DFT results

Calculations on AuTiZn2 (F-43m, no. 216) with LAK yield a volume of the unit cell of 257.4 Å³ and a number of formula units Z of 4.
With PET-MAD-S 1.6 (machine-learned potential), we obtain for SrNiO3 (P63mc) a cell volume V (Z = 2) of 119.9 Å³.
With GFN1-xTB (tight binding), we obtain for Ga3Al5PAs7 (R3m) a volume of the conventional unit cell (hexagonal axes, 48 atoms) of 1075 Å³.
Calculations on CGe6Si (P3m1, no. 156) with PET-OMAD-S (machine-learned potential) yield a volume of the unit cell of 156.2 Å³, a number of formula units Z of 1 and a volume per atom of 19.53 Å³.